First-principles data

## Ni2In (Pnma)
optPBE-vdW results
remark: doubtful: it includes the strain energy of another functional's geometry
E_f: -0.03 eV per atom

## tetragonal In4CuIr (I4/mcm)
DFT-r2SCAN results
N(EF): 0.48 per eV per atom

## monoclinic V3LaO9 (P2_1/m), (111) surface, terminated by a half layer of O over a half layer of O, a half layer of O and O, from the bulk band edges
DFT-HSE06 results
surface electron affinity: 4.90 eV

## triclinic Ge4SeS3 (P-1), native selenium interstitial (Se_i), in the growth that favours it most
r2SCAN+rVV10 with HSE06 band edges results
remark: further charges may be stable
energy of formation for net charge +2 with the electron chemical potential at the VBM: 1.64 eV
energy of formation for net charge -2 with the electron chemical potential at the VBM: 4.06 eV

## hexagonal CaP (P-62m)
DFT-r2SCAN results
shear modulus: 36.5 GPa
elastic modulus: 90.0 GPa
Poisson's ratio (μ): 0.23
ρ: 2.45 g cm⁻³
incompressibility K: 56.5 GPa
universal elastic anisotropy (AU): 0.04

## hexagonal Ga2Ni4ZrY (P-6m2)
DFT-r2SCAN results
ε1 at 633 nm: -0.34
Im(ε) at 633 nm: 15

## Pd5Se (C2/m)
DFT-r2SCAN results
plasma frequency ωp: 4.06 eV
root-mean-square Fermi velocity: 3.45 ×10⁵ m/s
bulk resistivity × electron mean free path: 11.8 ×10⁻¹⁶ Ω m²
lowest free-carrier plasma energy: 3.53 eV
highest plasma frequency ωp in any direction: 4.40 eV
product of resistivity and electron mean free path along the most favourable axis: 10.1 ×10⁻¹⁶ Ω m²

## C16H14F3N5O (P21)
r2SCAN+rVV10 shifted to the HSE06 gap results
long-wavelength refractive index: 1.70
optical dielectric constant: 2.89
refractive index at 589 nm: 1.73
optical birefringence (λ → ∞): 0.215
589 nm birefringence: 0.234
νd: 30

## cubic GaCu4Zr (F-43m)
DFT-r2SCAN results
remark: metallic, and in good metals electrons carry most of the heat
Pugh's ductility index (B/G): 7.12
longitudinal elastic wave velocity (vl): 4.56 km/s
shear wave velocity: 1.57 km/s
average sound velocity: 1.78 km/s
TD: 221 K
κph,min: 0.75 W/m-K

## C5H11CoNO7S (P21)
r2SCAN+rVV10 results
EFG Vzz (N): -8.46 ×10²¹ V/m²
nitrogen electric field gradient (EFG) asymmetry parameter: 0.49
N quadrupolar coupling magnitude: 4.18 MHz
frequency of the uppermost N NQR line: 3.64 MHz
EFG Vzz (Co): -11.8 ×10²¹ V/m²
cobalt electric field gradient (EFG) asymmetry parameter: 0.54

## monoclinic Fr2KC2O6 (C2/m)
DFT-r2SCAN results
EFG Vzz (Fr): 23.1 ×10²¹ V/m²
francium electric field gradient (EFG) asymmetry parameter: 0.01
EFG Vzz (K): 2.07 ×10²¹ V/m²
potassium electric field gradient (EFG) asymmetry parameter: 0.01
K quadrupolar coupling magnitude: 3.02 MHz
frequency of the uppermost K NQR line: 1.51 MHz

## monoclinic C18H13Br2Cl (C2)
r2SCAN+rVV10 results
mean Bader atomic volume of carbon: 10.5 Å³
mean Bader atomic volume of hydrogen: 6.7 Å³
mean Bader atomic volume of bromine: 36.8 Å³
mean Bader atomic volume of chlorine: 32.0 Å³

## MgCu4Sn-type Ni4MgPr
DFT-r2SCAN results
ε2 at 3 eV excluding the intraband (Drude) term: 11
ε2 at 5 eV excluding the intraband (Drude) term: 10

## trigonal Al6InScN8 (P3m1), neutral nitrogen vacancy (VN) (site 6 of 8), 64-atom cell, from the pure elements
DFT (LDA) results
remark: doubtful: it includes the strain energy of another functional's geometry
ΔEf: 5.74 eV

## trigonal AlInAg2O4 (P-3m1)
r2SCAN with spin–orbit coupling results
remark: The undoped crystal's own electrons and holes change the coefficient by 10 μV/K or more up to 10¹⁸ per cm³ at 900 K, and the second set's often at heavier doping and lower temperature too. Those values hang on the gap, and on giving electrons and holes the same relaxation time. r2SCAN usually makes a gap too narrow. HSE06 gives these bands a gap of 2.03 eV
intrinsic Seebeck coefficient along the a axis at 900 K: -247 uV/K
Seebeck coefficient Sc of the undoped material at 900 K: -515 uV/K

## double perovskite CrAgCs2Br6
r2SCAN+U+rVV10 results
mean Bader atomic volume of cesium: 36.3 Å³
mean Bader atomic volume of silver: 18.9 Å³
mean Bader atomic volume of chromium: 10.4 Å³
mean Bader atomic volume of bromine: 33.8 Å³

## tetragonal CuAg2PS4 (I-4)
DFT-r2SCAN results
remark: signs depend on the cell's orientation
d31 coefficient for second-harmonic generation: 24.3 pm/V
d14 coefficient for second-harmonic generation: 17.9 pm/V

## Cu10Co4MnSn5S20 (I-4)
DFT-r2SCAN results
atomic volume: 19.6 A^3/atom

## V2Cr13 (P-1)
DFT-r2SCAN results
ρ: 6.65 g cm⁻³

## trigonal Ga2Nb4CN (P-3m1)
DFT-r2SCAN results
remark: metallic, and in good metals electrons carry most of the heat
Pugh's ductility index (B/G): 2.06
longitudinal elastic wave velocity (vl): 6.43 km/s
shear wave velocity: 3.49 km/s
average sound velocity: 3.89 km/s
TD: 479 K
κph,min: 1.3 W/m-K

## a-S-As-Ge (31 at.% As and 31 at.% Ge, balance S)
r2SCAN+rVV10 results
remark: a learned potential made the glass; this method failed its lab check; its conductivities tend to be low
thermal conductivity (Allen-Feldman, 300 K): 0.215 W/m-K
thermal diffusivity κ/(ρc) at room temperature: 0.142 mm²/s

## orthorhombic V3CAs (Cmcm)
DFT-PBEsol results
compression modulus: 209 GPa

## orthorhombic CeCsSiSe4 (P2_12_12_1)
r2SCAN+rVV10 results
E(VB) − E(VB−1) in the spin channel of the valence-band maximum: 0.00 eV
E_VBM − E_VBM(opposite spin): 1.08 eV

## Ni3Cu2Ga2 (C2/m)
DFT-r2SCAN results
width of the hyperbolic region: 0.00 eV
mean ε2 over 800–2500 nm (interband only, no Drude term): 34

## MgCdSe2 (P3m1), Se vacancy, site 1a at 0 0 0.63
DD-RSH-CAM results
(0/+2) CTL above the VBM: 1.72 eV
(0/+2) CTL below the CBM: 1.37 eV

## AgMg(CO3)2 (P-1)
DFT-HSE06 results
calculated E_gap: 1.99 eV

## triclinic Al2Si4O12 (P-1), (001) surface, terminated by 2 O over O, from the bulk band edges
DFT-HSE06 results
surface electron affinity: 2.80 eV

## orthorhombic MoV2O8 (Cmm2)
r2SCAN and r2SCAN+rVV10 results
refractive index na (E ∥ a): 2.577
refractive index nb (E ∥ b): 2.649
index of refraction for c-polarized light: 1.972

## rhombohedral K4RuN6O12 (R-3)
DFT-r2SCAN results
band gap Eg neglecting spin-orbit coupling (r2SCAN): 2.77 eV

## tetragonal Zn3CdSe4 (P-4m2), interstitial hydrogen atom (H_i)
r2SCAN+rVV10 with HSE06 band edges results
zero-phonon line for electron capture in charge state 0: 1.07 eV
lattice relaxation energy for electron capture by the 0 charge state: 0.80 eV
mean phonon energy Eph for capture of an electron by the 0 charge state: 37 meV
lower-bound Huang-Rhys factor for capture of an electron by the defect with charge 0: 21.8
configuration-coordinate crossing-point barrier for electron capture by the 0 charge state: 0.02 eV

## tetragonal LaCaSe2 (P4/mmm)
r2SCAN+rVV10 results
elastic tensor component C11: 113 GPa
elastic tensor component C12: 65.6 GPa
elastic tensor component C13: 18.7 GPa
elastic tensor component C33: 155 GPa
elastic tensor component C44: 24.3 GPa
elastic tensor component C66: 71.5 GPa

## monoclinic C15H17NO (P2_1)
r2SCAN+rVV10 results
EFG Vzz (O): -13.4 ×10²¹ V/m²
oxygen electric field gradient (EFG) asymmetry parameter: 0.13
O quadrupolar coupling magnitude: 8.32 MHz
frequency of the uppermost O NQR line: 2.49 MHz
EFG Vzz (N): -8.97 ×10²¹ V/m²
nitrogen electric field gradient (EFG) asymmetry parameter: 0.19